We ran DFT-PBEsol on TaW3Mo (Fmm2) and found that its unit cell volume (Z = 4) is 318.9 Å³.
We ran DFT (r2SCAN) on YInTe2 (R-3m) and found that its volume of the unit cell (hexagonal axes, Z = 3) is 409.1 Å³ and its volume per atom is 34.09 Å³.
We ran r2SCAN+rVV10 on AsClS (Pnma) and found that its volume of the unit cell (12 atoms) is 266.5 Å³.
When GeSi (Iba2) is calculated with SG4, the unit cell volume is 303.4 Å³ and the number of atoms in the cell is 16.
We ran DFT (LDA) on CdSe (P4<sub>2</sub>/mnm) and found that its unit-cell volume (8 atoms) is 227.2 Å³.
When Cs<sub>3</sub>SeTaTe<sub>3</sub> (R3m) is calculated with DFT (LDA), the unit cell volume (hexagonal axes, Z = 3) is 1002 Å³.
We ran PET-MAD-S 1.6+D3(BJ) (machine-learned potential) on hexagonal Li3P (P63/mmc) and found that its unit cell volume (8 atoms) is 113.4 Å³.
When AuOs<sub>8</sub>Sb<sub>6</sub>Sn<sub>3</sub>Ta<sub>9</sub> (P31m) is calculated with DFT (r2SCAN), the unit-cell volume (Z = 1) is 539.5 Å³.
When TaCu2In (Fm-3m) is calculated with DFT-PBEsol, the volume of the unit cell (16 atoms) is 240.7 Å³.
We ran r2SCANh on CrMg<sub>3</sub>S<sub>4</sub> (I4/mcm) and found that its unit cell volume (32 atoms) is 556.2 Å³ and its volume per atom is 17.38 Å³.
We ran DFT (r2SCAN) on BeNi<sub>2</sub>Si<sub>2</sub> (P-3m1) and found that its unit-cell volume is 56.05 Å³, its number of formula units Z is 1 and its volume per atom is 11.21 Å³.
When Al<sub>3</sub>CuNi (P3m1) is calculated with PET-OMat-S (machine-learned potential), the unit cell volume is 71.24 Å³ and the number of atoms in the cell is 5.
When Be<sub>7</sub>O<sub>8</sub>Zn (P3m1) is calculated with DFT (r2SCAN), the unit cell volume (Z = 1) is 118.9 Å³.
When Cs<sub>2</sub>NiSb<sub>2</sub> (Cmcm) is calculated with r2SCAN+rVV10, the volume of the unit cell is 729.8 Å³ and the number of atoms in the cell is 20.
We ran MACE-MPA-0 (machine-learned potential) on O<sub>7</sub>P<sub>2</sub>Zn<sub>2</sub> (P2<sub>1</sub>/c) and found that its unit-cell volume (44 atoms) is 501.4 Å³.
We ran PET-OMat-S (machine-learned potential) on Ca<sub>3</sub>La<sub>2</sub> (R-3m) and found that its cell volume (hexagonal axes) is 603.6 Å³ and its number of formula units Z is 3.